When Co₂PtSn (I4̄m2) (double counting: fixed, kelvin: 600) is calculated with r²SCAN+DMFT at 600 K with a fixed double counting, the proportion of states on the magnetic ions at the poorer edge of the DMFT band gap, defined as 0 if the gap is absent or set by a broad band is 0.00 %. When ScMn₆Sn₆ (P6/mmm) is calculated with r²SCAN+DMFT at 600 K with a fixed double counting, the proportion of states on the magnetic ions at the poorer edge of the DMFT band gap, defined as 0 if the gap is absent or set by a broad band is 0.00 %. We ran PBEsol+DMFT at 600 K with a fixed double counting on FeNi₄Zn₃ (P4/mmm) and found that its proportion of states on the magnetic ions at the poorer edge of the DMFT band gap, defined as 0 if the gap is absent or set by a broad band is 0.00 %. We ran r²SCAN+DMFT at 600 K on InIrO4 (P21/c) (double counting: following, kelvin: 600) and found that its proportion of states on the magnetic ions at the poorer edge of the DMFT band gap, defined as 0 if the gap is absent or set by a broad band is 0.00 %. We ran r²SCAN+DMFT at 600 K with a fixed double counting on alpha-Co₂Si (double counting: fixed, bands: r2scan, kelvin: 600) and found that its proportion of states on the magnetic ions at the poorer edge of the DMFT band gap, defined as 0 if the gap is absent or set by a broad band is 0.00 %. When KV₅Te₈ (C2/m) is calculated with r²SCAN+DMFT at 600 K with a fixed double counting, the proportion of states on the magnetic ions at the poorer edge of the DMFT band gap, defined as 0 if the gap is absent or set by a broad band is 0.00 %. When TaMoCo₄ZnGa (P4/mmm) (double counting: fixed, bands: pbesol, kelvin: 600) is calculated with PBEsol+DMFT at 600 K with a fixed double counting, the proportion of states on the magnetic ions at the poorer edge of the DMFT band gap, defined as 0 if the gap is absent or set by a broad band is 0.00 %. When Fe₃Ni₄Ga (I4/mmm) is calculated with r²SCAN+DMFT at 600 K with a fixed double counting, the proportion of states on the magnetic ions at the poorer edge of the DMFT band gap, defined as 0 if the gap is absent or set by a broad band is 0.00 %.